Calculated properties

Q: What does r²SCAN give for Pd2AgZn9 [P4/mmm, No. 123]?
A: The 4d-projected local density of states at the Fermi level per eV per palladium atom is 0.16, the 4d-projected local density of states at the Fermi level per eV per silver atom is 0.032 and the 3d-projected local density of states at the Fermi level per eV per zinc atom is 0.006.

Q: What does r²SCAN give for Pd2Pt5Al [I4/mmm, No. 139]?
A: The calculated electronic band gap is 0.00 eV.

Task: estimate the MACE-MPA-0 (machine-learned potential) result for MgCdZn [Imma, No. 74].
Answer: G_VRH 18.34 GPa, Young's modulus E in the Hill approximation 48.94 GPa, Poisson's ratio (Voigt–Reuss–Hill average) 0.334, polycrystalline longitudinal sound velocity 3.602 km s⁻¹, transverse elastic wave velocity in the polycrystal 1.797 km s⁻¹ and Debye temperature from elastic wave velocities 222.2 K

Task: estimate the r2SCAN + spin-orbit coupling result for double perovskite Ca2AlNbO6.
Answer: spin splitting ΔE_VB 0.00 meV, valence-band spin-splitting constant 0.00 eV Å, conduction-band spin splitting Δ_c 0.00 meV and k-linear conduction-band spin-splitting coefficient 0.00 eV Å

Task: estimate the r²SCAN result for La2Ag6Ga3 [P-62m, No. 189].
Answer: color coordinate L* 82, CIELAB a* 5, CIELAB b* (+ yellow, − blue) 6 and C*_ab 8

Q: What does HSE06 + spin-orbit coupling give for CB electrons in ordered AgAlSe0.5S1.5 [C2, No. 5]?
A: The thermoelectric power (TEP) at 600 K with doping of 1e+18 per cubic centimetre is -392 μV K⁻¹, the thermoelectric power (TEP) at 600 K with doping of 1e+19 per cubic centimetre is -203 μV K⁻¹ and the thermoelectric power (TEP) at 600 K with doping of 1e+20 per cubic centimetre is -66 μV K⁻¹.

Q: What does HSE give for Cs2Ca(SeO3)2 [R-3m, No. 166]?
A: The calculated E_g^dir is 5.97 eV and the calculated E_g (with SOC) is 5.86 eV.

Q: What does GGA-PBEsol give for Pd2Ni [I4/mmm] (+3% uniaxial strain along [001])?
A: The lowest q = 0 optical phonon frequency ν_opt (minus sign if imaginary) is 123.7 cm⁻¹.

Q: What does r²SCAN give for Rb2KMnH6 [Fm-3m]?
A: The distance between the nearest manganese and hydrogen atoms is 1.67 Å, the distance between the nearest potassium and hydrogen atoms is 2.60 Å and the distance between the nearest rubidium and hydrogen atoms is 3.06 Å.

Task: estimate the HSE result for Rb3OsO5 [Cmcm, No. 63].
Answer: magnitude of the largest Os magnetic moment within atomic spheres 0.36 μ_B and magnitude of the largest O magnetic moment within atomic spheres 0.12 μ_B

Q: What does r²SCAN give for Ru2GeSb [Pmc21]?
A: The modulus of rigidity is 84.6 GPa, the Young's modulus is 216 GPa, the Poisson ratio (ν) is 0.28, the crystallographic density D_x is 9.92 g/cm3, the modulus of hydrostatic compression is 162 GPa and the universal anisotropy is 0.23.

Q: What does r²SCAN give for BaIn2Al2 [I4/mmm, No. 139]?
A: The volume-normalized absorption cross section of a small nanosphere in water (400–700 nm) is 10 μm²/μm³ and the volume-normalized absorption cross section of a small nanosphere in water (700–1350 nm) is 4.5 μm²/μm³.

Q: What does r²SCAN give for SrSc4Ag5 [P4/mmm, No. 123]?
A: The ε_2 at 0.5 eV excluding the intraband (Drude) term is 94, the ε_2 at 0.75 eV excluding the intraband (Drude) term is 28, the ε_2 at 1 eV excluding the intraband (Drude) term is 11, the ε_2 at 1.25 eV excluding the intraband (Drude) term is 9.2, the ε_2 at 1.5 eV excluding the intraband (Drude) term is 8.0 and the ε_2 at 2 eV excluding the intraband (Drude) term is 8.0.

Task: estimate the r²SCAN result for Ca2InGa2GeSi2O12F [P21/m, No. 11].
Answer: splitting between the lowest and next conduction bands at the conduction band minimum 1.67 eV, minimum energy spacing between the highest and second-highest valence bands near the band edge 0.01 eV, effective hole mass m_h* along the direction of smallest mass 1.58 m0, effective hole mass m_h* along the direction of largest mass 12.45 m0, energy separation between the VBM and the opposite-spin valence band edge 0.00 eV and splitting between the top two valence bands at the VBM 0.21 eV

Task: estimate the r²SCAN result for ZrRhGe [Pnma, No. 62].
Answer: ω_p 3.1 eV, Fermi-surface rms of the electron group velocity 0.32 ×10⁶ m/s, DOS at E_F summed over both spin channels 0.60 per eV per atom, total e–ph coupling constant 0.62, electron-phonon coupling parameter for transport 0.65 and energy below which phonons contribute 50% of the transport coupling constant λ_tr 16 meV

Task: estimate the HSE12s result for Ta5Pt [Cmmm].
Answer: calculated electronic band gap 0.00 eV